Computed values

* La3Y6In9BiTe17 in No. 1: r²SCAN unit cell dimension a 10.53 Å, b lattice parameter 10.54 Å, unit-cell edge length c 13.09 Å
* lithium iron bromide Li2FeBr5 in No. 8: GGA-PBEsol maximum spin magnetic moment on a single atom 3.656 Bohr magnetons
* tetragonal Y2Ge2O7: r²SCAN square root of the per-axis mean-square displacement (MSD) of Y at 0 K 0.035 Å, square root of the per-axis mean-square displacement (MSD) of Ge at 0 K 0.035 Å, square root of the per-axis mean-square displacement (MSD) of O at 0 K 0.058 Å
* Zr2Au3 intermetallic in No. 139: r²SCAN zirconium electric field gradient (EFG) asymmetry parameter 0.00, abs(CQ) for Zr 1.04 MHz, highest-frequency Zr NQR line 0.312 MHz
* barium iron oxide BaFe6O10 in No. 202: r²SCAN+U heat of formation -1.6 eV atom⁻¹
* K9HC13O(OH)8 in No. 2: r²SCAN volumetric mass density 2.10 g/cc, signed distance to the hull of all other phases (positive above) 44 meV/atom, cohesive energy 4.76 eV atom⁻¹
* yttrium hafnium nitride YHf2N3 in No. 164, -1% [0001] uniaxial strain: SevenNet-0 (machine-learned potential) lowest q = 0 optical phonon frequency ν_opt (minus sign if imaginary) 81.38 cm^-1
* Sr2CoPN in No. 11: r²SCAN and HSE06 ε(0) 17
* WMo7 intermetallic in No. 139: r²SCAN volumetric mass density 11.32 g/cc, mean nearest-neighbour distance 2.729 Å, unit cell dimension a 4.464 Å, unit-cell edge length c 12.59 Å, average nearest-neighbor distance at the 8-coordinate W site 2.732 Å
* amorphous C57Si24B13H6 at 2.002 g/cm³: r²SCAN+rVV10 (remark: a learned potential made the glass) Cahill-Pohl lower limit to the thermal conductivity at 300 K 1.5 W/(m·K), Cahill-Pohl minimum thermal conductivity at high temperature 2.1 W/(m·K), longitudinal speed of sound 9.09 km s⁻¹, vT 5.44 km s⁻¹
* BaMoO4 in Cmcm: DD-PBE0 calculated band gap Eg 6.9 eV; vs measured: BaMoO4 (scheelite, I41/a): optical gap = 4.3 eV (powder, solid-state synthesis at 900 C, crystallite size 154 nm, UV-Vis absorption)
* blossite (Cu2V2O7): HSE calculated direct band gap 3.50 eV
* sodium tin arsenide NaSn2As2 in No. 166: r²SCAN+rVV10 ρλ product along the least favorable axis 55.2 ×10⁻¹⁶ Ω m²
* strontium palladium tin silicide SrPdSnSi2 in No. 107: r²SCAN absorptive part ε2 of the interband dielectric function averaged from 800 to 2500 nm 26
* silver copper vanadium oxide AgCuV2O4 in No. 187: PET-OMat-S (machine-learned potential) (remark: doubtful: it relaxed to a cell whose proportions differ from the given one's by over 8%) Hill shear modulus 32.41 GPa, Young's modulus (Voigt–Reuss–Hill average) 90.13 GPa, single-crystal elastic constant C11 166.6 GPa, single-crystal elastic constant C12 103.6 GPa, single-crystal elastic constant C13 99.45 GPa, single-crystal elastic constant C33 351.9 GPa
* tin lead oxide Sn3PbO8 in No. 6, +1% (001) biaxial strain: r²SCAN volume per atom 12 Å³/atom
* zinc iodide ZnI3 in No. 5: r²SCANh calculated band gap Eg 2.8 eV
* HgCd7Te8 in F-43m, Hg 4f core level, reference: mercury, in space group 166: r²SCAN binding energy with respect to the top of the valence band 99.69 eV, binding energy shift ΔEB -0.21 eV, initial-state contribution to the core-level shift -0.75 eV, final-state screening contribution to the chemical shift 0.54 eV
* Ba2CuPO in P21/m, at 300 K: r²SCAN lattice contribution to the thermal conductivity along a within one grain of size 100 nm 1.2 W/(m·K), lattice thermal conductivity along the b axis within a single 100 nm grain 2.3 W/(m·K), lattice thermal conductivity along the c axis within a single 100 nm grain 1.5 W/(m·K)
* ZnGa4Al5 intermetallic in No. 47: r²SCAN DOS(EF) 0.37 per eV per atom
* InGeSe3 in No. 162, temp. 600 K: r²SCAN+rVV10 size of cubic forces relative to harmonic forces in per cent for classical thermal motion 25, four-phonon scattering as a percentage of all scattering of heat-carrying phonons 11, wave-like tunneling share of κL in percent 10
* ZnSnP2 in P-4m2, +1% biaxial strain in the (001) plane: MACE-MPA-0 (machine-learned potential) volume per atom 24 Å³/atom
* Mg(BH4)2 in P42nm, holes: r²SCAN with spin–orbit coupling thermopower S with 1e+18 carriers/cm³ at 600 K 827 μV K⁻¹, thermopower S with 1e+19 carriers/cm³ at 600 K 629 μV K⁻¹, thermopower S with 1e+20 carriers/cm³ at 600 K 431 μV K⁻¹, thermopower S with 1e+21 carriers/cm³ at 600 K 235 μV K⁻¹
* V3W6Mo2 intermetallic in No. 12: r²SCAN volume per atom 15 Å³/atom